Task: estimate the DFT-r2SCAN result for Li8SiO6 [P63cm].
Answer: unit cell volume 265.8 Å³, number of formula units Z 2 and volume per atom 8.860 Å³

Q: What does PET-MAD-S 1.6 (machine-learned potential) give for InMgB2C2 [Pmm2]?
A: The cell volume V (6 atoms) is 69.54 Å³ and the volume per atom is 11.59 Å³.

Task: estimate the r2SCAN+U result for Ca6VO8 (calcium vanadium oxide) [I4/mmm].
Answer: cell volume (Z = 2) 414.6 Å³

Task: estimate the GFN1-xTB (tight binding) result for NbW3S8 [Pmm2].
Answer: cell volume V (12 atoms) 202.6 Å³

Task: estimate the r2SCAN+rVV10 result for WPtSe2Te2 [Pm].
Answer: cell volume 146.4 Å³, number of atoms in the cell 6 and volume per atom 24.39 Å³

Q: What does DFT-PBEsol give for the W-Co-Ni compound W2Co3Ni3 [Pmmm]?
A: The unit cell volume (Z = 1) is 90.98 Å³.

Task: estimate the PET-OMat-S (machine-learned potential) result for GdAu2Pb [Fm-3m].
Answer: volume of the conventional unit cell 372.2 Å³ and number of formula units Z 4

Q: What does DFT-PBEsol give for SrFe2O3 (strontium iron oxide) [Cmmm]?
A: The unit cell volume (12 atoms) is 153.0 Å³.

Task: estimate the TM result for antiperovskite Mg3NSb.
Answer: cell volume (5 atoms) 80.92 Å³

Q: What does PET-OMat-S+D3(BJ) (machine-learned potential) give for NbAs (niobium arsenide) [I41md]?
A: The conventional cell volume (Z = 4) is 138.0 Å³.

Task: estimate the PET-MAD-S 1.6 (machine-learned potential) result for AgLiCsCl2I [P21].
Answer: volume of the conventional unit cell (12 atoms) 393.9 Å³ and volume per atom 32.82 Å³

Q: What does DFT-HSE06 give for the Ta-Rh-Ni compound TaRh2Ni [P4/mmm]?
A: The volume of the conventional unit cell (4 atoms) is 54.26 Å³.

Task: estimate the DFT-r2SCAN result for Sr2PtNiO6 (strontium platinum nickel oxide) [R-3].
Answer: conventional cell volume (hexagonal axes) 353.0 Å³ and number of formula units Z 3

Task: estimate the r2SCAN+rVV10 result for Zr2Sc2KC3Cl2 [R-3m].
Answer: unit cell volume (hexagonal axes, Z = 3) 483.6 Å³ and volume per atom 16.12 Å³

Task: estimate the DFT-r2SCAN result for the Dy-Tl-In compound Dy2Tl5In [P4/mmm].
Answer: unit cell volume (8 atoms) 207.8 Å³

Q: What does MS2 give for the Nb-W compound NbW [Cmmm]?
A: The unit cell volume (Z = 2) is 66.24 Å³.

Q: What does DFT-r2SCAN give for Ca5B4SeO14 [P4/mnc]?
A: The unit cell volume is 524.2 Å³ and the number of formula units Z is 2.

Q: What does PET-OMat-S (machine-learned potential) give for HfWC2 (hafnium tungsten carbide) [P3m1]?
A: The unit cell volume is 169.2 Å³ and the number of atoms in the cell is 12.

Q: What does EAM (force field) give for CuAl [Pm-3m]?
A: The unit-cell volume is 27.99 Å³ and the number of atoms in the cell is 2.

Task: estimate the PET-OMAD-S (machine-learned potential) result for W2MoO9 (tungsten molybdenum oxide) [Cmmm].
Answer: volume of the unit cell (24 atoms) 360.3 Å³

Task: estimate the PET-OMat-S (machine-learned potential) result for WPt [Pmma].
Answer: conventional cell volume 62.24 Å³, number of atoms in the cell 4 and volume per atom 15.56 Å³

Task: estimate the PBE+D3 result for inverse perovskite PbBa3O (remark: doubtful).
Answer: unit cell volume 167.4 Å³, number of atoms in the cell 5 and volume per atom 33.48 Å³

Task: estimate the DFT-PBEsol result for the Ta-Ru compound TaRu [P4/nmm].
Answer: cell volume (Z = 2) 62.81 Å³

Task: estimate the EAM (force field) result for the Ti-Ni-Cu compound TiNiCu [Cmcm] (remark: doubtful: it relaxed to a cell whose proportions differ from the given one's by over 8%).
Answer: unit cell volume 161.8 Å³ and number of atoms in the cell 12

Task: estimate the GAM result for the Ti-V-Pt compound Ti2V2Pt [I4/mmm].
Answer: unit cell volume 150.6 Å³ and number of formula units Z 2

Q: What does DFT-r2SCAN give for CaCO3 [P21]?
A: The cell volume V is 118.7 Å³ and the number of atoms in the cell is 10.

Task: estimate the r2SCANh result for LiAlH4 (lithium aluminum hydride) [Pnc2].
Answer: unit cell volume (Z = 2) 99.96 Å³ and volume per atom 8.330 Å³

Q: What does DFT-HSE06 give for Pb4SSeTe2 [C2]?
A: The cell volume V is 1017 Å³ and the number of formula units Z is 4.

Task: estimate the DFT-r2SCAN result for the Mg-Ta-W-Au compound Mg3Ta3W2Au4 [P4/mmm].
Answer: unit-cell volume 208.9 Å³ and number of atoms in the cell 12

Task: estimate the rev-vdW-DF2 result for InGa4P5 (indium gallium phosphide) [R3m].
Answer: cell volume V (hexagonal axes) 656.6 Å³, number of formula units Z 3 and volume per atom 21.89 Å³

Task: estimate the DFT-r2SCAN result for orthorhombic CdP2 (remark: doubtful: two programs disagree under PBEsol).
Answer: volume of the unit cell (12 atoms) 280.7 Å³

Task: estimate the DFT-PBEsol result for the Ni-Pd-Sn compound Ni2PdSn [Fm-3m].
Answer: volume of the conventional unit cell 216.9 Å³ and number of formula units Z 4